DFT results

## InCu3O2 (indium copper oxide) (space group R-3m, No. 166)
SevenNet-l3i5 (machine-learned potential) results
unit-cell volume (hexagonal axes): 278.6 Å³
number of atoms in the cell: 18

## Mg2NiN2 (magnesium nickel nitride) (space group C2/m, No. 12)
r2SCAN+rVV10 results
unit-cell volume: 235.3 Å³
number of formula units Z: 4

## Au5Sn2Sb2 (gold tin antimonide) (space group C2/m, No. 12)
r²SCAN results
unit-cell volume (Z = 2): 433.0 Å³
volume per atom: 24.05 Å³

## Ga2Ge (gallium germanide) (space group I4/mcm, No. 140)
GGA-PBEsol results
unit-cell volume: 226.3 Å³
number of formula units Z: 4

## Mo3VSi4 (molybdenum vanadium silicide) (space group Pmmm, No. 47)
r²SCAN results
unit-cell volume (8 atoms): 110.8 Å³

## Y2CoGe2 (yttrium cobalt germanide) (space group C2/m, No. 12)
r²SCAN results
unit-cell volume: 396.4 Å³
number of formula units Z: 4

## Sr-Fe-Cd-Bi compound SrFeCdBi (space group I4/mmm, No. 139)
GGA-PBEsol results
unit-cell volume (Z = 4): 412.7 Å³

## Sr2ZnCd3Al2Si2 (space group C2, No. 5)
HSE results
unit-cell volume: 450.6 Å³
number of atoms in the cell: 20
volume per atom: 22.53 Å³

## Li2WO3(TeO3) (space group P21/c, No. 14)
PBE+U results
unit-cell volume (Z = 4): 508.4 Å³

## HfTaCS (space group P-6m2)
r2SCAN+SOC results
unit-cell volume (Z = 2): 113.1 Å³
volume per atom: 14.14 Å³

## Pd3SeS5 (space group R3)
r2SCAN+D3(BJ) results
unit-cell volume (hexagonal axes, Z = 3): 479.9 Å³

## In3AlN4 (space group R-3m)
LAK results
unit-cell volume (hexagonal axes): 283.2 Å³
number of formula units Z: 3

## Hg2Zn2S3Se (space group P3m1)
PET-OMat-S (machine-learned potential) results
unit-cell volume: 194.2 Å³
number of formula units Z: 1

## zincblende SiC
MS2 results
unit-cell volume (Z = 4): 83.10 Å³
volume per atom: 10.39 Å³

## Sc3Ga2Al2N7 (scandium gallium aluminum nitride) (space group R3m, No. 160)
HSE results
unit-cell volume (hexagonal axes): 413.9 Å³
number of formula units Z: 3

## MgZn3 (space group Pm-3m)
r²SCAN results
unit-cell volume: 62.72 Å³
number of atoms in the cell: 4

## Li8HfO6 (lithium hafnium oxide) (space group P63cm, No. 185)
r²SCAN results
unit-cell volume (30 atoms): 296.1 Å³

## RbScO2 (rubidium scandium oxide) (space group P63/mmc, No. 194)
r2SCAN+rVV10 results
unit-cell volume (8 atoms): 115.6 Å³

## Mg4ZnS3Se2 (space group R3m)
TM results
unit-cell volume (hexagonal axes): 692.0 Å³
number of formula units Z: 3

## In2AlAs2Sb (space group P3m1, No. 156)
PET-MAD-S 1.6 (machine-learned potential) results
unit-cell volume (6 atoms): 171.2 Å³

## Mg3ZnGe2O8 (space group P-3m1, No. 164)
PET-OMat-S+D3(BJ) (machine-learned potential) results
unit-cell volume: 155.8 Å³
number of formula units Z: 1
volume per atom: 11.13 Å³

## Y-Ni-Ga compound YNiGa4 (space group Cmcm, No. 63)
r²SCAN results
unit-cell volume (Z = 4): 403.4 Å³

## Sr-Cu-In compound SrCu2In2 (space group I4/mmm, No. 139)
PET-OMat-S (machine-learned potential) results
unit-cell volume: 225.6 Å³
number of atoms in the cell: 10

## InAl3N2As2 (space group Cm, No. 8)
r²SCAN results
unit-cell volume: 268.9 Å³
number of formula units Z: 2

## H4FeO2Br2 (space group C2/m, No. 12)
LDA+U results
unit-cell volume (18 atoms): 230.6 Å³

## TlMgTeI (space group P3m1)
r2SCAN+rVV10 results
unit-cell volume (Z = 1): 148.2 Å³

## Rb2AuAgS2 (rubidium gold silver sulfide) (space group C2/m, No. 12)
r²SCAN results
unit-cell volume (Z = 2): 404.3 Å³

## BaLuTe2F (space group P4/mmm, No. 123)
DFT-LDA results
unit-cell volume (Z = 1): 143.0 Å³

## Cs2RbFe(CN)6 (space group P21/c, No. 14)
r²SCAN results
unit-cell volume (32 atoms): 724.5 Å³
volume per atom: 22.64 Å³

## InAl3P4 (space group I-42m)
GGA-PBE results
unit-cell volume: 357.2 Å³
number of atoms in the cell: 16

## CsTlIn2Br4 (space group P2/m)
BLYP results
unit-cell volume (Z = 1): 356.4 Å³

## Ta4NbC4 (tantalum niobium carbide) (space group I4/m, No. 87)
r²SCAN results
unit-cell volume (Z = 2): 218.9 Å³